Simulation summary

When Bi2Ge2Se5 in No. 164 is calculated with HSE06+D3, the volume of the unit cell is 221.3 Å³ and the number of atoms in the cell is 9.
We ran r²SCAN+rVV10 on Ga2CuNb in No. 123 and found that its volume of the unit cell is 58.08 Å³, its number of formula units Z is 1 and its volume per atom is 14.52 Å³.
We ran r²SCAN on Cu3Ag2Ru in No. 156 and found that its volume of the unit cell (6 atoms) is 84.05 Å³.
We ran r²SCAN on Pt4W in No. 87 and found that its volume of the unit cell (Z = 2) is 152.7 Å³ and its volume per atom is 15.27 Å³.
When Ba2CaRuSe6 in C2/m is calculated with PET-OMat-S (machine-learned potential), the volume of the unit cell (Z = 2) is 563.2 Å³.
When MnGaGe in P4/nmm is calculated with CHGNet 0.3.0 (machine-learned potential) (remark: doubtful: it relaxed to a cell whose proportions differ from the given one's by over 8%), the volume of the unit cell (Z = 2) is 93.62 Å³.
We ran PET-OMat-S (machine-learned potential) on Hg5Cd3Se4Te4 in No. 160 and found that its volume of the unit cell (hexagonal axes) is 1612 Å³ and its number of formula units Z is 3.
When Ta2In2O5 in No. 63 is calculated with r²SCAN, the volume of the unit cell is 654.5 Å³ and the number of formula units Z is 4.
We ran GGA-PBE on ZrRu3C in Pm-3m and found that its volume of the unit cell (Z = 1) is 68.40 Å³.
We ran r²SCAN on LiCs2Sb in No. 216 and found that its volume of the unit cell is 626.8 Å³ and its number of atoms in the cell is 16.
We ran PBE+U on CrCuF5 in No. 62 and found that its volume of the unit cell (28 atoms) is 382.8 Å³.
We ran r²SCAN+rVV10 on AuNdBaSe2S in No. 63 and found that its volume of the unit cell is 631.9 Å³ and its number of atoms in the cell is 24.
We ran SCAN+rVV10 on Pt2Cu2Ti in No. 139 and found that its volume of the unit cell (Z = 2) is 137.5 Å³.
We ran SevenNet-0 (machine-learned potential) on CuInSb in No. 216 and found that its volume of the unit cell is 272.2 Å³ and its number of formula units Z is 4.
We ran GGA-PBE on Mn2MoB4 in No. 71 and found that its volume of the unit cell is 119.1 Å³ and its number of formula units Z is 2.
We ran LDA on LiKSeO3 in No. 9 and found that its volume of the unit cell (24 atoms) is 379.0 Å³.
When AlNaSi in No. 194 is calculated with GGA-PBE, the volume of the unit cell (6 atoms) is 142.0 Å³ and the volume per atom is 23.67 Å³.
We ran SCAN on AlCuNiZr in No. 216 and found that its volume of the unit cell (Z = 4) is 228.5 Å³.
When MgZnO2 in Pmn21 is calculated with AM05, the volume of the unit cell is 95.76 Å³, the number of atoms in the cell is 8 and the volume per atom is 11.97 Å³.
We ran GGA-PBEsol on NiCo3Fe8 in No. 12 and found that its volume of the unit cell (24 atoms) is 265.5 Å³.
We ran MACE-MPA-0 (machine-learned potential) on MnIr3 in Pm-3m and found that its volume of the unit cell (Z = 1) is 56.44 Å³.
We ran HISS+SOC on GaAuZr in No. 194 and found that its volume of the unit cell is 108.0 Å³, its number of formula units Z is 2 and its volume per atom is 18.00 Å³.
When Hf4CN3 in No. 221 is calculated with SevenNet-0 (machine-learned potential), the volume of the unit cell is 95.06 Å³ and the number of formula units Z is 1.
We ran HSE06+D3(BJ) on AuSbS3 in No. 36 and found that its volume of the unit cell (20 atoms) is 454.9 Å³.
We ran HSE06 on Li2SrOsO6 in Fm-3m and found that its volume of the unit cell (Z = 4) is 603.9 Å³.
We ran r²SCAN on Cu2K2CsF7 in No. 139 and found that its volume of the unit cell (Z = 2) is 363.1 Å³.
When Co2Fe8Ge in No. 12 is calculated with r²SCAN, the volume of the unit cell is 256.1 Å³, the number of formula units Z is 2 and the volume per atom is 11.64 Å³.
We ran r²SCAN on NiSi6 in P-3m1 and found that its volume of the unit cell is 232.7 Å³ and its number of formula units Z is 2.
We ran CHGNet 0.3.0 (machine-learned potential) on B20 RuSi and found that its volume of the unit cell (8 atoms) is 105.1 Å³.
We ran r²SCAN+U on Cr2O3 in Pbcn and found that its volume of the unit cell is 188.4 Å³ and its number of formula units Z is 4.
We ran MACE-MPA-0 (machine-learned potential) on V2NiS4 in No. 12 and found that its volume of the unit cell is 207.7 Å³ and its number of atoms in the cell is 14.
When CdPb2SSe2 in No. 164 is calculated with TM, the volume of the unit cell is 154.5 Å³, the number of atoms in the cell is 6 and the volume per atom is 25.76 Å³.